Within DFT-PBEsol, Sr4CaCdN2Bi2 (P4/mmm) (2 + 2 superlattice) is found to have a formation energy from the elements of -0.81 eV/atom.

Within r2SCAN+U, tetragonal BaMn2NdO5 (P4/mmm) is found to have an intraband plasma frequency of 2.64 eV, a root mean square (RMS) electron velocity on the Fermi surface of 6.63 ×10⁵ m/s, an electrical resistivity times electron MFP of 46.5 ×10⁻¹⁶ Ω m², a lowest Drude plasma frequency of 0.03 eV, an ωp,max of 3.24 eV and a resistivity scaling figure of merit ρλ for the best axis of 31.0 ×10⁻¹⁶ Ω m².

Within DFT-PBEsol, Fe4CoPdNi2 (I4mm) is found to have an elastic constant C13 of 176.4 GPa, an elastic constant C33 of 300.8 GPa, an elastic constant C44 of 131.7 GPa, a maximum local spin moment of 2.678 μ_B, a Poisson's ratio from the Hill-averaged bulk and shear moduli of 0.313 and a speed of sound (longitudinal, polycrystalline) of 5.989 km s⁻¹.

Within DFT-HSE06, Mg substituting for Zn in CaPtZnAl2 (I4mm) (1 in 9) is found to have a ΔE_sub of 0.62 eV.

Within DFT-r2SCAN, Sr2GeO4 (Fddd) is found to have an E_above_hull of 22 meV/atom, an E_coh per atom of 5.41 eV/atom and a theoretical density of 4.61 g/cm3.

Within DD-RSH-CAM, an Al-site vacancy (V_Al) in tetragonal AlHf2Pd2Sb (I-42d) is found to have a transition level ε(+3/+2) measured from the VBM of 0.03 eV, a transition level ε(+3/+2) measured down from the CBM of 0.48 eV, a transition level ε(+2/+1) measured from the VBM of 0.18 eV, a transition level ε(+2/+1) measured down from the CBM of 0.33 eV, a transition level ε(+1/0) measured from the VBM of 0.29 eV and a transition level ε(+1/0) measured down from the CBM of 0.22 eV.

Within DFT-r2SCAN, a random solid solution of Cr0.75Mn0.25B4 (Pnnm) is found to have a site-averaged size of the atomic-sphere spin moment on chromium of 0.10 μ_B and a site-averaged size of the atomic-sphere spin moment on manganese of 0.44 μ_B.

orthorhombic AsFeMo (Pnma) was studied in DFT-r2SCAN, where its mean Bader charge on molybdenum atoms equals 0.66 e, its mean Bader charge on iron atoms equals 0.14 e and its mean Bader charge on arsenic atoms equals -0.80 e.

tetragonal MoRuTi2 (P4/mmm) was studied in rev-vdW-DF2 (remark: without LO-TO splitting), where its highest phonon wavenumber at q = 0 (without LO–TO splitting) equals 326 cm-1.

Within SevenNet-l3i5 (machine-learned potential), scrutinyite-type O2Sn (+2.4% uniaxial strain along [001], other dimensions held) is found to have a strain energy of 6.172 meV/atom and a uniaxial stress σ (positive in tension) of 6.547 GPa.

orthorhombic P14SnZn (Pnma) was studied in DFT-HSE06, where its σaa/τ at zero doping and T = 900 K equals 4.8e-05 ×10¹⁸ per Ω m s, its intrinsic b-axis conductivity per unit relaxation time (σb/τ) at T = 900 K equals 0.00024 ×10¹⁸ per Ω m s and its intrinsic c-axis conductivity per unit relaxation time (σc/τ) at T = 900 K equals 9.1e-05 ×10¹⁸ per Ω m s.

Ba2Pd6InB (R-3m) was studied in DFT-r2SCAN, where its mean Bader charge on barium atoms equals 1.26 e, its mean Bader charge on palladium atoms equals -0.48 e, its mean Bader charge on indium atoms equals 0.25 e and its mean Bader charge on boron atoms equals 0.12 e.

Within r2SCAN+rVV10, cubic Cl15FeZr6 (Im-3m) is found to have a net spin moment of 0.05 μB/atom.

monoclinic MgP4 (P2_1/c) (at 300 K) was studied in DFT-r2SCAN, where its frequency at which the normalised accumulated lattice thermal conductivity for 100 nm crystallites reaches 50% equals 95 cm-1 and its frequency at which the normalised accumulated lattice thermal conductivity for 100 nm crystallites reaches 90% equals 235 cm-1.

triclinic Cl8Cu2PdTl (P-1) was studied in r2SCAN+rVV10 shifted to the HSE06 gap, where its 589 nm refractive index along an indicatrix axis inclined at 28° to b equals 1.90, its principal refractive index at 589 nm (axis inclined 37° to c) equals 2.54 and its n (λ = 589 nm, E at 41° to a) equals 2.90.

orthorhombic MnO3Th(120) (Pnma) was studied in r2SCAN+U, where its surface formation energy equals 1.15 J m⁻².

Within r2SCAN+rVV10, triclinic C26H24N2O4 (P-1) is found to have an E_above_hull of 166 meV/atom, an E_coh per atom of 5.13 eV/atom and a theoretical density of 1.42 g/cm3.

triclinic C13H11NO4 (P-1) was studied in r2SCAN+rVV10, where its elastic stiffness constant C44 equals 8.3 GPa, its elastic stiffness constant C55 equals 11.6 GPa, its elastic stiffness constant C66 equals 10.0 GPa, its elastic stiffness constant C14 equals -4.4 GPa, its elastic stiffness constant C15 equals 2.6 GPa and its elastic stiffness constant C16 equals -5.6 GPa.

Within DFT-r2SCAN, CaNiRuP2 (I-4m2) is found to have a log-log slope of magnetic moment versus volume of 3.74 and a bulk modulus of 103 GPa.

monoclinic Mn2O6ScTa (P2_1/c) was studied in r2SCAN+U, where its EFG tensor eigenvalue Vzz for Mn equals -3.91 ×10²¹ V/m², its EFG asymmetry (Mn) equals 0.13, its Mn quadrupolar coupling magnitude equals 31.2 MHz, its highest ν_NQR(Mn) equals 9.32 MHz, its EFG tensor eigenvalue Vzz for Sc equals 2.14 ×10²¹ V/m² and its EFG asymmetry (Sc) equals 0.55.

Within HSE06 + spin-orbit coupling, orthorhombic SiTe (Cmc2_1) is found to have an intrinsic thermopower at 600 K with a scattering rate proportional to the density of states of -727 μV K⁻¹ and an intrinsic thermopower at 900 K with a scattering rate proportional to the density of states of -508 μV K⁻¹.

Within DFT-r2SCAN, SrY3Al8 (P3m1) is found to have a Sr 4d partial density of states at the Fermi level per eV per Sr atom of 0.58, an Y 4d partial density of states at the Fermi level per eV per Y atom of 1.04 and an Al 3p partial density of states at the Fermi level per eV per Al atom of 0.32.

V2WIn (P4/mmm) was studied in DFT-HSE06 (remark: doubtful: a missing or small moment may come from starting with too little spin, or none; without LO-TO splitting), where its highest phonon wavenumber at q = 0 (without LO–TO splitting) equals 284 cm-1.

orthorhombic AlS3Y (Pnma) was studied in DFT-r2SCAN, where its rms vibrational amplitude of S in the a direction at 298 K equals 0.084 Å, its root mean square displacement (RMSD) of S along the crystallographic b axis at 298 K equals 0.087 Å and its √⟨u_c²⟩ of S at 298 K equals 0.086 Å.